Simulation summary

According to DFT (PBEsol), ZrTaSi (Ima2) has a unit cell volume of 206.2 Å³ and a number of formula units Z of 4.

At the PW91 level, Ni$_{4}$AgCuSn$_{2}$ (R$\bar{3}$m) shows a unit cell volume (hexagonal axes, Z = 3) of 341.9 Å³ and a volume per atom of 14.25 Å³.